With G0W0 from r²SCAN, we obtain for ZnAl₄ in R3̄m a τe at 2 eV (G₀W₀) of 16.1 fs, a λ_IMFP of electrons at an energy of 2 eV (G0W0) of 23.4 nm, a λ_IMFP of electrons at an energy of 5 eV (G0W0) of 4.7 nm, a G0W0 quasiparticle lifetime of holes 2 eV below the Fermi level of 11.3 fs and an inelastic mean free path (IMFP) of 2 eV holes from G₀W₀ of 14.3 nm.
With G0W0 from r²SCAN, we obtain for HfCo₃Al₂ in P3̄m1 a τe at 2 eV (G₀W₀) of 6.3 fs, a λ_IMFP of electrons at an energy of 2 eV (G0W0) of 1.72 nm, a λ_IMFP of electrons at an energy of 5 eV (G0W0) of 1.2 nm, a G0W0 quasiparticle lifetime of holes 2 eV below the Fermi level of 6.2 fs and an inelastic mean free path (IMFP) of 2 eV holes from G₀W₀ of 0.4 nm.
With G0W0 from r²SCAN, we obtain for TiPt2Cu in I4/mmm a τe at 2 eV (G₀W₀) of 4.3 fs, a λ_IMFP of electrons at an energy of 2 eV (G0W0) of 1.1 nm, a λ_IMFP of electrons at an energy of 5 eV (G0W0) of 1.2 nm, a G0W0 quasiparticle lifetime of holes 2 eV below the Fermi level of 14.4 fs and an inelastic mean free path (IMFP) of 2 eV holes from G₀W₀ of 3.6 nm.
Calculations on PtGe₄ in Ccce with G0W0 from r²SCAN yield a τe at 2 eV (G₀W₀) of 14.4 fs, a λ_IMFP of electrons at an energy of 2 eV (G0W0) of 9.7 nm, a λ_IMFP of electrons at an energy of 5 eV (G0W0) of 2.1 nm, a G0W0 quasiparticle lifetime of holes 2 eV below the Fermi level of 13.0 fs and an inelastic mean free path (IMFP) of 2 eV holes from G₀W₀ of 8.3 nm.
With G0W0 from r²SCAN, we obtain for Zr₂As₃Se in P4mm a τe at 2 eV (G₀W₀) of 10.7 fs, a λ_IMFP of electrons at an energy of 2 eV (G0W0) of 3.6 nm, a λ_IMFP of electrons at an energy of 5 eV (G0W0) of 0.8 nm, a G0W0 quasiparticle lifetime of holes 2 eV below the Fermi level of 17.4 fs and an inelastic mean free path (IMFP) of 2 eV holes from G₀W₀ of 5.8 nm.
With G0W0 from r²SCAN, we obtain for Sc₅GaS₄ in I4/m a τe at 2 eV (G₀W₀) of 4.0 fs, a λ_IMFP of electrons at an energy of 2 eV (G0W0) of 0.8 nm and a λ_IMFP of electrons at an energy of 5 eV (G0W0) of 0.3 nm.
Calculations on Y₂ZnTe in Cmcm with G0W0 from r²SCAN yield a τe at 2 eV (G₀W₀) of 3.8 fs, a λ_IMFP of electrons at an energy of 2 eV (G0W0) of 1.3 nm, a λ_IMFP of electrons at an energy of 5 eV (G0W0) of 0.4 nm, a G0W0 quasiparticle lifetime of holes 2 eV below the Fermi level of 1.9 fs and an inelastic mean free path (IMFP) of 2 eV holes from G₀W₀ of 0.8 nm.